Calculated properties

* Pb2CaBr6 (R-3m, #166): r2SCAN+rVV10 volume of the unit cell (hexagonal axes, Z = 3) 921.8 Å³, volume per atom 34.14 Å³
* Co3AgBa2F12 (C2/m, #12): r2SCAN+U volume of the unit cell (Z = 2) 507.6 Å³
* Pb2SeTe (R3m, #160): DFT-PBEsol volume of the unit cell (hexagonal axes) 376.6 Å³, number of formula units Z 3
* Mg3Be2Se4Te (R3m): PET-OMat-S (machine-learned potential) volume of the unit cell (hexagonal axes) 725.3 Å³, number of atoms in the cell 30, volume per atom 24.18 Å³
* wurtzite cadmium telluride: DFT (LDA) volume of the unit cell (4 atoms) 134.3 Å³, volume per atom 33.57 Å³
* MoAuN (P4mm, #99): DFT (r2SCAN) volume of the unit cell 975.6 Å³, number of formula units Z 24, volume per atom 13.55 Å³
* LuMg3 (Pm-3m): DFT-PBEsol volume of the unit cell (4 atoms) 95.59 Å³
* C4H12Br4FeN (F-43m, #216): SevenNet-l3i5+D3(BJ) (machine-learned potential) volume of the unit cell 1264 Å³, number of formula units Z 4, volume per atom 14.36 Å³